Calculated properties

- Al2B2NAs3 in Amm2: DFT (PBEsol) conventional cell volume 242.1 Å³, number of atoms in the cell 16
- InBi3SSeTe4 in Cm: r2SCAN+D3(BJ) conventional cell volume (Z = 2) 631.1 Å³